Simulation summary

1. PdNi3Cs2F12 (space group R-3m): r²SCAN+U magnetic moment 0.1 μB per atom
2. K2NHS2O6 (space group C2/c): DFT (r2SCAN) shortest N–H bond length 1.01 Å, shortest S–O bond length 1.45 Å, shortest K–O bond length 2.69 Å
3. MgTe (space group P3m1): DFT (r2SCAN) lowest optical phonon frequency at Γ (imaginary shown as negative) 15.30 1/cm, mean clamped-ion dielectric constant 4.956, orientationally averaged refractive index in the long-wavelength limit 2.226, optical birefringence (extraordinary minus ordinary) 0.004
4. BiTeO4 (space group C2), N on O's site, site 4c at 0.1 0.3 0.36: hybrid DFT (HSE06) (+1/0) defect level above the top of the valence band 1.06 eV, (+1/0) defect level below the bottom of the conduction band 2.69 eV, (0/−1) defect level above the top of the valence band 1.30 eV, (0/−1) defect level below the bottom of the conduction band 2.45 eV
5. ZrHf2Sc6 (space group P-6m2): DFT (r2SCAN) zz component of the Hf electric-field-gradient tensor in its principal axis system 20.2 ×10²¹ V/m², asymmetry parameter η of the Hf EFG tensor 0.00, magnitude of the Hf quadrupole coupling constant 1645 MHz, highest ν_NQR(Hf) 353 MHz, zz component of the Zr electric-field-gradient tensor in its principal axis system 6.79 ×10²¹ V/m², asymmetry parameter η of the Zr EFG tensor 0.00
6. Sn2CrZr6 (space group P-62m): DFT (r2SCAN) zz component of the Cr electric-field-gradient tensor in its principal axis system 6.38 ×10²¹ V/m², asymmetry parameter η of the Cr EFG tensor 0.00, magnitude of the Cr quadrupole coupling constant 23.1 MHz, highest ν_NQR(Cr) 11.6 MHz, zz component of the Sn electric-field-gradient tensor in its principal axis system 11.6 ×10²¹ V/m², asymmetry parameter η of the Sn EFG tensor 0.03
7. CuCaNa2F6 (space group P2_1/c): r²SCAN+U average Bader volume of Na 8.3 Å3, average Bader volume of Ca 11.5 Å3, average Bader volume of Cu 9.1 Å3, average Bader volume of F 15.3 Å3
8. MgSeO3 (space group Pnma): r²SCAN+rVV10 magnetic moment 0.0 μB per atom
9. 2H-MoSe2, Se self-interstitial: r²SCAN+rVV10 with HSE06 band edges (remark: further charges may be stable) (0/−2) defect level above the top of the valence band 1.30 eV, (0/−2) defect level below the bottom of the conduction band 0.09 eV
10. AlGaCu2S4 (space group I-4): DFT (r2SCAN) (remark: signs depend on the cell's orientation) ionic contribution to the Pockels coefficient r41 -0.81 pm/V, ionic contribution to the Pockels coefficient r63 -0.75 pm/V, ionic contribution to the Pockels coefficient r51 -0.05 pm/V, ionic contribution to the Pockels coefficient r13 -0.06 pm/V
11. ZnNa2Br4 (space group Cmmm), (001) plane strained biaxially by +2%, remaining dimensions unchanged: HSE06+BSE E_b (lowest direct exciton) 0.949 eV, optical gap (lowest bright exciton) 3.716 eV, refractive index at λ = 589 nm from the Bethe–Salpeter equation 1.968
12. Ag6TaVS8 (space group P-4m2): r²SCAN + spin-orbit coupling (remark: The undoped crystal's own electrons and holes change the coefficient by 10 μV/K or more up to 10¹⁸ per cm³ at 900 K, and the second set's often at heavier doping and lower temperature too. Those values hang on the gap, and on giving electrons and holes the same relaxation time. r2SCAN usually makes a gap too narrow. HSE06 gives these bands a gap of 1.84 eV) undoped electrical conductivity over relaxation time along the a axis at 600 K 0.00092 ×10¹⁸ per Ω m s, undoped electrical conductivity over relaxation time along the a axis at 900 K 0.037 ×10¹⁸ per Ω m s, c-axis electrical conductivity per relaxation time σ/τ of the undoped material at 600 K 0.0013 ×10¹⁸ per Ω m s, c-axis electrical conductivity per relaxation time σ/τ of the undoped material at 900 K 0.051 ×10¹⁸ per Ω m s
13. Rb6OBr4 (space group R-3c): r²SCAN+rVV10 K/μ 1.68, speed of longitudinal sound waves 2.75 km/s, transverse acoustic velocity 1.58 km/s, mean sound velocity v_m 1.76 km/s, T_D 159 K, lower limit of lattice thermal conductivity 0.30 W m⁻¹ K⁻¹
14. CrGdS3 (space group Pnma): r²SCAN shifted to the HSE06 gap n_∞ 3.11, ε_inf 9.67, refractive index at 589 nm 3.84, optical birefringence (λ → ∞) 0.207, birefringence at 589 nm 0.609, direct absorption onset at α = 1 μm⁻¹ 1.78 eV
15. Fe6O5F7 (space group P1): r²SCAN+U shortest Fe–O bond length 1.83 Å, shortest Fe–F bond length 1.96 Å
16. ScInAl2N4 (space group P3m1), -3% uniaxial strain along [0001], other dimensions held: GW (G0W0 from PBEsol) theoretical E_gap 3.0 eV